{"formula": "intermetallic Fe3Sn", "sg": "Pm-3n, No. 223", "xc": "PBEsol+DMFT", "γ [mJ/(mol K²)]": 160.44}
{"formula": "CuRuF7", "sg": "Imma", "xc": "DFT-r2SCAN", "50 K vibrational entropy [J/(mol K)]": 31.5, "100 K vibrational entropy [J/(mol K)]": 80.1, "200 K vibrational entropy [J/(mol K)]": 166.5, "298 K vibrational entropy [J/(mol K)]": 234.0, "600 K vibrational entropy [J/(mol K)]": 373.5, "1000 K vibrational entropy [J/(mol K)]": 484.2}
{"formula": "Ti4NbN4 (titanium niobium nitride)", "sg": "I4/m, No. 87", "xc": "PBEsol+DMFT", "γ [mJ/(mol K²)]": 12.519}
{"formula": "intermetallic Sr2Pd3PtBi4", "sg": "P-4m2, No. 115", "xc": "r2SCAN+rVV10", "distance to the convex hull [meV atom⁻¹]": 22, "energy of cohesion [eV atom⁻¹]": 3.97, "density of states at the Fermi energy [per eV per atom]": 0.45, "Sommerfeld parameter γ from the bare DOS at E_F [mJ/(mol K²)]": 10.6, "calculated density [g/cm³]": 10.05, "heat of formation with spin-orbit effects included [eV atom⁻¹]": -0.561}